## monoclinic Ca<sub>4</sub>Cu<sub>2</sub>SO<sub>5</sub> (C2/m, #12)
MACE-MPA-0 (machine-learned potential) results
unit cell volume: 370.7 Å³
number of atoms in the cell: 24
volume per atom: 15.45 Å³

## Zn₃ScAlS₆ (#160)
r2SCAN+D3(BJ) results
volume of the unit cell (hexagonal axes, 33 atoms): 656.0 Å³
volume per atom: 19.88 Å³

## monoclinic NbSeBr<sub>2</sub> (C2, #5)
r2SCAN+D3(BJ) results
unit cell volume: 437.9 Å³
number of atoms in the cell: 16

## Hf2Sn3Se10 (P-3m1)
rev-vdW-DF2 results
unit-cell volume: 387.5 Å³
number of formula units Z: 1

## tetragonal BaSr<sub>3</sub>Al<sub>8</sub> (P4mm, #99)
r2SCAN results
volume of the unit cell: 325.1 Å³
number of atoms in the cell: 12
volume per atom: 27.09 Å³

## Na5CN2 (R-3m)
r2SCAN results
cell volume V (hexagonal axes): 574.1 Å³
number of atoms in the cell: 24

## orthorhombic CaMgAu<sub>2</sub>Sn (F222, #22)
r2SCAN results
unit cell volume: 459.5 Å³
number of formula units Z: 4

## monoclinic RbBiCl<sub>3</sub>F (Cm, #8)
HSE06 results
cell volume (Z = 2): 379.9 Å³
volume per atom: 31.66 Å³

## tetragonal Sc<sub>5</sub>SiSe<sub>4</sub> (I4/m, #87)
PBEsol results
cell volume V: 395.3 Å³
number of formula units Z: 2

## L12 Pd<sub>3</sub>Fe (Pm-3m, #221)
PBE results
volume of the unit cell (Z = 1): 58.73 Å³
volume per atom: 14.68 Å³

## trigonal In<sub>2</sub>GaSeS<sub>3</sub> (P3m1, #156)
PBE+D3(BJ) results
unit-cell volume (Z = 1): 172.6 Å³

## tetragonal Ag<sub>2</sub>BeGeS<sub>4</sub> (I-4, #82)
r2SCAN results
unit cell volume: 316.6 Å³
number of atoms in the cell: 16